{"formula": "VCl3", "sg": "P-1", "xc": "r²SCAN+SOC", "E_MAE [meV per magnetic atom]": 0.010}
{"formula": "CrS2", "sg": "P-3m1", "xc": "r²SCAN+SOC", "E_MAE [meV per magnetic atom]": -0.013, "magnetization due to electron spin [T]": 0.48}
{"formula": "FePd6Ga", "sg": "P4/mmm", "xc": "r²SCAN+SOC", "E_MAE [meV per magnetic atom]": -0.15, "magnetization due to electron spin [T]": 0.47}